Calculated properties

crystal & symmetry & method & remark & result \\
\hline
LaSn2 & I4_1/amd & r2SCAN+rVV10 & - & volume of the conventional unit cell (12 atoms) 366.1 Å³ \\
SSiSr3 & P3m1 & MACE-MPA-0 (machine-learned potential) & - & unit-cell volume 179.2 Å³; number of atoms in the cell 5; volume per atom 35.83 Å³ \\
YRuP & P-62m & r2SCAN & - & unit-cell volume 152.9 Å³; number of atoms in the cell 9; volume per atom 16.99 Å³ \\
tin monophosphide & P-3m1 & MACE-MPA-0 (machine-learned potential) & doubtful: it relaxed to a cell whose proportions differ from the given one's by over 8% & unit cell volume 100.6 Å³; number of atoms in the cell 4 \\
smithsonite (zinc carbonate) & R-3c & LDA & - & cell volume (hexagonal axes, Z = 6) 270.8 Å³ \\
AlHf3S6 & I4_1/amd & r2SCAN+rVV10 & - & volume of the conventional unit cell 1628 Å³; number of formula units Z 8 \\
FMgNZn & P-6m2 & PBE & - & unit-cell volume (Z = 1) 49.36 Å³; volume per atom 12.34 Å³ \\
CaCoS2 & Pmmn & PET-OMat-S (machine-learned potential) & - & cell volume (Z = 2) 145.8 Å³ \\
GaIn7S3Se5 & P3m1 & PBEsol+D3(BJ) & - & unit cell volume 421.5 Å³; number of formula units Z 1 \\
CoLa6RuSn2 & I4/mmm & r2SCAN & - & unit cell volume 613.2 Å³; number of atoms in the cell 20 \\
Ge3Y & Cmcm & PET-OMAD-S (machine-learned potential) & - & cell volume V 319.9 Å³; number of formula units Z 4 \\
dicobalt nitride & P4_2/mnm & BLYP & - & unit-cell volume (6 atoms) 58.60 Å³ \\
AlIn2P2Sb & Imm2 & SCAN & - & conventional cell volume (Z = 2) 318.1 Å³; volume per atom 26.51 Å³ \\
ordered MnSe0.5Te0.5 & P-6m2 & PBE & - & cell volume V 85.12 Å³; number of atoms in the cell 4; volume per atom 21.28 Å³ \\
ordered HgSe0.75Te0.25 & P3m1 & r2SCAN & - & conventional cell volume (8 atoms) 248.4 Å³ \\
MgTiAu4 & Cmmm & r2SCAN & - & volume of the unit cell (12 atoms) 204.2 Å³ \\
CCl2Mg2Nb2Se2 & P-3m1 & optB86b-vdW & - & cell volume V 163.3 Å³; number of atoms in the cell 9; volume per atom 18.14 Å³ \\
ordered WSe1.5Te0.5 & Pmn2_1 & PET-OMat-S+D3(BJ) (machine-learned potential) & - & volume of the unit cell 255.1 Å³; number of atoms in the cell 12 \\
LiMgAg2Au3 & C2 & HSE12s & - & unit cell volume 263.2 Å³; number of atoms in the cell 14; volume per atom 18.80 Å³ \\
cadmium diarsenide & I4_122 & LDA & - & unit cell volume (Z = 4) 286.4 Å³; volume per atom 23.87 Å³ \\
IrTi & P4/mmm & r2SCAN & - & unit-cell volume 29.74 Å³; number of formula units Z 1 \\
BiTaO4 & Pnna & r2SCAN & - & cell volume (Z = 4) 332.9 Å³ \\
Co2NiSi3Ti3 & Cm & SevenNet-0 (machine-learned potential) & - & volume of the conventional unit cell (Z = 2) 263.4 Å³ \\
TiNi2Be & Fm-3m & r2SCAN & - & unit cell volume (Z = 4) 178.2 Å³; volume per atom 11.14 Å³ \\
Ca2O8SrV2 & C2/m & HSE06 & - & volume of the conventional unit cell (Z = 2) 348.8 Å³; volume per atom 13.42 Å³ \\
O4RbSc15 & P-6m2 & PBEsol & - & volume of the unit cell 381.8 Å³; number of formula units Z 1 \\
Si-wadeite (potassium tetrasilicate) & - & PBE+D3 & - & cell volume (30 atoms) 364.8 Å³ \\
La3ZnAl3Si2 & P-62m & PBEsol & - & volume of the conventional unit cell (9 atoms) 195.5 Å³; volume per atom 21.73 Å³ \\
AgCd3Pt & Cm & HSE06 & - & unit cell volume 185.9 Å³; number of atoms in the cell 10; volume per atom 18.59 Å³ \\
Co3H8N22 & P2_1/c & r2SCAN & - & unit-cell volume 711.5 Å³; number of formula units Z 2 \\
GaRb2Sn4Tl & Cc & r2SCAN & - & unit cell volume (Z = 4) 1041 Å³; volume per atom 32.52 Å³ \\
AgAuBa2P2 & P-6m2 & r2SCAN & - & volume of the unit cell 155.9 Å³; number of formula units Z 1 \\